DFT results

According to r²SCAN+rVV10, AgMg2InSe4 in Cm has a unit cell volume (16 atoms) of 427.5 Å³ and a volume per atom of 26.72 Å³.